Calculated properties

Ba<sub>8</sub>SrGa<sub>2</sub> (space group C2/m) was studied in DFT-r2SCAN, where its magnetic moment per formula unit equals 1.62 μB.
Within r2SCAN+rVV10, PdCu<sub>2</sub>Sb<sub>2</sub> (space group P-3m1) is found to have a magnetic moment per formula unit of 0.00 μB.
Within r2SCAN+rVV10, CsCuHfTe3 (space group Cmcm) is found to have a magnetic moment per formula unit of 0.00 μB.
PbUBr<sub>6</sub> (space group C2/c) was studied in r2SCAN+rVV10, where its magnetic moment per formula unit equals 2.0 μB.
Within DFT-r2SCAN, Ba2YCu4O8 (space group Cmmm) is found to have a magnetic moment per formula unit of 0.00 μB.
Within DFT-r2SCAN, NiMnS<sub>2</sub> (space group Pnnm) is found to have a magnetic moment per formula unit of 0.00 μB.
InNi<sub>5</sub> (space group P-62m) was studied in DFT-PBEsol (remark: another spin order may be lower), where its magnetic moment per formula unit equals 1.29 μB.
Within DFT-r2SCAN, Ca<sub>2</sub>LuRuO<sub>6</sub> (space group C2/m) (remark: other calculations of this phase find no net moment) is found to have a magnetic moment per formula unit of 3.0 μB.
arsenic trioxide (space group R3m) was studied in rev-vdW-DF2, where its magnetic moment per formula unit equals 0.00 μB.
PdPtCdPb (space group Cmcm) was studied in DFT-r2SCAN, where its magnetic moment per formula unit equals 0.00 μB.
Within rMS-RPBEl, ScMn<sub>3</sub>Au<sub>12</sub> (space group P4/mmm) (remark: not the ground state) is found to have a magnetic moment per formula unit of 13.80 μB.
Within DFT-r2SCAN, PbPtS<sub>3</sub> (space group Pnma) is found to have a magnetic moment per formula unit of 0.00 μB.
Cs<sub>4</sub>LaU<sub>3</sub>Se<sub>8</sub> (space group R-3m) was studied in r2SCAN+rVV10, where its magnetic moment per formula unit equals 9.00 μB.
Within HSEsol, CdAlSbTe (space group R3m) is found to have a magnetic moment per formula unit of 0.00 μB.
Within HSEsol, La2NiSiO6 (space group P4/mmm) (remark: not the ground state) is found to have a magnetic moment per formula unit of 2.0 μB.
Within r2SCAN+rVV10, InSb<sub>2</sub>Se (space group C2/m) is found to have a magnetic moment per formula unit of 0.00 μB.